Compound, Symmetry, Functional, Result
ZnAgCa2, P4/mmm, HSEsol, density of electronic states g(E) within roughly 0.2 eV on either side of the Fermi level 0.609 states/eV per atom
CoW2, I4/mcm, r2SCAN, "mean ε2 over 800–2500 nm (interband only, no Drude term) 39"
ZrTi2N3, Immm, r2SCAN, atomic volume 10.4 Å^3/atom
TaAcO4, Pbca, r2SCAN, ρ 9.01 g/cm3; energy of cohesion 7.19 eV per atom